{"compound": "Mg2CdTeO6", "space_group": "R3", "method": "r²SCAN", "unit-cell volume (hexagonal axes, 30 atoms) [Å³]": 342.0, "volume per atom [Å³]": 11.40}
{"compound": "LaTi2SnC", "space_group": "P4/mmm", "method": "SCAN+rVV10", "cell volume V [Å³]": 99.68, "number of atoms in the cell": 5}
{"compound": "LiNbFeSn", "space_group": "F-43m", "method": "r²SCAN", "cell volume V [Å³]": 229.1, "number of formula units Z": 4}
{"compound": "Fe2Pt2PdMn2Ni", "space_group": "C2/m", "method": "PET-OMat-S (machine-learned potential)", "cell volume V (16 atoms) [Å³]": 219.7}
{"compound": "LaY2AlO6", "space_group": "P3m1", "method": "r²SCAN", "unit cell volume (10 atoms) [Å³]": 131.0}
{"compound": "TaPtSi", "space_group": "P63mc", "method": "SCAN+rVV10", "volume of the unit cell [Å³]": 89.82, "number of atoms in the cell": 6}
{"compound": "Cs2PdF3Cl", "space_group": "Amm2", "method": "PET-MAD-S 1.6+D3(BJ) (machine-learned potential)", "unit cell volume (14 atoms) [Å³]": 354.2, "volume per atom [Å³]": 25.30}
{"compound": "AuAgCl6", "space_group": "R-3", "method": "r2SCAN+D3(BJ)-ATM", "unit cell volume (hexagonal axes) [Å³]": 566.5, "number of formula units Z": 3}
{"compound": "Nb2NS2", "space_group": "P-3m1", "method": "LDA", "cell volume V [Å³]": 75.75, "number of formula units Z": 1}
{"compound": "BaSb5O8", "space_group": "P4/m", "method": "r2SCAN-L", "volume of the conventional unit cell (Z = 1) [Å³]": 238.3}
{"compound": "Bi2Si3S9", "space_group": "P63/m", "method": "HSE06+D3", "unit cell volume [Å³]": 732.0, "number of atoms in the cell": 28, "volume per atom [Å³]": 26.14}
{"compound": "ScNbSn2F6", "space_group": "Amm2", "method": "rVV10", "conventional cell volume [Å³]": 329.1, "number of formula units Z": 2, "volume per atom [Å³]": 16.45}